Within r2SCAN meta-GGA, Sc6C2O2N in C2/m is found to have an average interband contribution to Im(ε) in the 800–2500 nm range of 8.5.

Within r2SCAN meta-GGA, ScPdPt₆ in P4/mmm, No. 123 is found to have an average interband contribution to Im(ε) in the 800–2500 nm range of 58.

VFePdPt in I4̄m2, No. 119 was studied in r2SCAN meta-GGA, where its average interband contribution to Im(ε) in the 800–2500 nm range equals 40.

Within r2SCAN meta-GGA, SrIrAs in I41md is found to have an average interband contribution to Im(ε) in the 800–2500 nm range of 33.

Within r2SCAN meta-GGA, CaLaNi8C2 in P6/mmm is found to have an average interband contribution to Im(ε) in the 800–2500 nm range of 37.

Mo5SiB2 in I4/mcm was studied in r2SCAN meta-GGA, where its average interband contribution to Im(ε) in the 800–2500 nm range equals 63.

Within r2SCAN meta-GGA, Hf₂Ni₂P₃ in C2/m, No. 12 is found to have an average interband contribution to Im(ε) in the 800–2500 nm range of 35.

Within r2SCAN meta-GGA, Ti₈Rh₃Pd in P4/mmm, No. 123 is found to have an average interband contribution to Im(ε) in the 800–2500 nm range of 45.